Computed values

Compound & Space group & Theory & Result \\
\hline
orthorhombic CuCoPtS4 & Imma & GW (G0W0@r²SCAN) & quasiparticle renormalization factor Z at the VBM 0.71; CBM quasiparticle weight Z 0.74; computed E_g^SOC 1.00 eV \\
güggenite (Cu2MgO3) & - & GW (G0W0@r²SCAN) & quasiparticle renormalization factor Z at the VBM 0.68; CBM quasiparticle weight Z 0.64 \\
monoclinic Cu2CdGeTe2S2 & C2 & GW (G0W0@r²SCAN) & quasiparticle renormalization factor Z at the VBM 0.68; CBM quasiparticle weight Z 0.74 \\
tetragonal SrCuTeF & P4/nmm & GW (G0W0@r²SCAN) & quasiparticle renormalization factor Z at the VBM 0.75; CBM quasiparticle weight Z 0.79 \\
orthorhombic Cu3AsS4 & Pmn2_1 & GW (G0W0@HSE06) & quasiparticle renormalization factor Z at the VBM 0.74; CBM quasiparticle weight Z 0.77 \\